First-principles data

## Ca2LaNbO6 (R3, no. 146), at T = 600 K
r2SCAN results
force from third-order IFCs as % of that from second-order IFCs at classical thermal displacements: 24
percent of heat-carrying phonon scattering due to four-phonon processes: 7
off-diagonal contribution to lattice thermal conductivity in percent: 30